DFT results

formula & symmetry & case & method & remark & result \\
\hline
PdAgCuO$_4$ & Imma & - & PBEsol+DMFT & - & largest long-lived d-shell local moment in the paramagnetic state 0.449 μ_B; largest equal-time local magnetic moment of any d shell 1.137 μ_B; m*/m$_{band}$ 1.929 \\
NaBa$_4$CuC$_2$O$_{10}$ & I$\bar{4}$2m & at 6 GPa & r²SCAN & - & average volume per atom 13.6 Å³ per atom \\
Co$_5$SiB$_2$ & I4/mcm & - & r²SCAN & the magnetic order is undecided & maximum on-site magnetic moment 1.25 μ_B; magnetisation μ$_{0M}$ 0.86 T; unsigned degree of spin polarisation at E$_F$ 4 %; lowest energy among non-FM spin configurations, referenced to FM 1 meV per magnetic atom \\
Y2ScAu6 & C2/m & - & r²SCAN & - & electric field gradient (EFG) V$_{zz}$ at yttrium nuclei 1.70 ×10²¹ V/m²; EFG asymmetry parameter η at the Y site 0.60; electric field gradient (EFG) V$_{zz}$ at scandium nuclei 0.47 ×10²¹ V/m²; EFG asymmetry parameter η at the Sc site 0.98; Sc quadrupolar coupling magnitude 2.52 MHz; highest NQR transition frequency for Sc 0.484 MHz \\
C$_4$H$_7$LiO$_2$ & P2$_1$/c & - & r²SCAN+rVV10 & - & stiffness coefficient c$_{44}$ 9.7 GPa; stiffness coefficient c$_{55}$ 8.8 GPa; stiffness coefficient c$_{66}$ 6.9 GPa; stiffness coefficient c$_{15}$ 6.4 GPa; stiffness coefficient c$_{25}$ 0.7 GPa; stiffness coefficient c$_{35}$ 1.1 GPa \\
CaY$_2$Pd$_3$ & P4/mmm & - & r²SCAN & - & 4d orbital population per Y atom (occupied states) 2.0; yttrium 4d band centre (filled states only, Fermi level at zero) -2.51 eV; 4d orbital population per Pd atom (occupied states) 9.4; palladium 4d band centre (filled states only, Fermi level at zero) -3.28 eV \\
BaI$_2$·2H$_2$O & C2/c & - & HSE & - & calculated energy band gap 4.81 eV \\
MgCdCr$_4$Se$_8$ & F$\bar{4}$3m & - & r²SCAN & - & Curie temperature (Tc) 158 K; T$_{MF}$ 280 K; paramagnetic Curie temperature θ$_p$ 280 K; bandwidth of the spin-wave dispersion 74 meV; stiffness constant D in the magnon dispersion E = Dq² 70 meV Å²; exchange stiffness 1.1 pJ/m \\
PbGdAgTe$_3$ & P2$_1$/m & - & r²SCAN+rVV10 & - & E$_{hull}$ 18 meV per atom; energy of cohesion 3.86 eV atom⁻¹; volumetric mass density 7.63 g cm⁻³; SOC-corrected formation energy -0.813 eV atom⁻¹ \\
FeCo$_5$ & C2/m & - & r²SCAN & - & magnetisation μ$_{0M}$ 2.17 T; spin polarization ratio at the Fermi level -65 % \\
Na2Mg(SO4)2·16H2O & P-1 & - & r²SCAN+rVV10 & - & E$_{hull}$ 3 meV per atom; energy of cohesion 3.80 eV atom⁻¹; volumetric mass density 1.68 g cm⁻³ \\
LaMo$_2$Si$_2$C & P4/mmm & - & LAK & - & density of states N(E) averaged over approximately E$_F$ ± 0.2 eV 0.400 states/eV per atom \\
Sn$_5$F$_{12}$ & P2$_1$/c & - & HSE & - & calculated direct band gap 4.65 eV; calculated SOC-corrected band gap 4.58 eV; calculated direct gap E$_g$,dir with spin-orbit coupling included 4.64 eV \\
La3Cu9Ga2 & Immm & - & r²SCAN & - & width of the hyperbolic frequency range 0.00 eV; average interband ε₂ between 800 and 2500 nm 51 \\
Pt$_3$CrTe$_8$ & C2/m & - & r²SCAN+rVV10 & - & stiffness coefficient c$_{46}$ -14.4 GPa \\
Fe$_3$Co$_2$Pt$_3$ & Immm & - & r²SCAN & - & absolute value of the spin moment μ$_S$ at the Co site (SOC included) 1.98 μ_B; absolute value of the spin moment μ$_S$ at the Pt site (SOC included) 0.40 μ_B; total spin mag. moment incl. SO coupling 14.12 μB per formula unit \\